DFT results

Zr5BN4 (I4/m) by Meep, on r2SCAN -> wire grid's extinction ratio at 365 nm 13.9 dB, wire grid's transmittance at 365 nm 69 %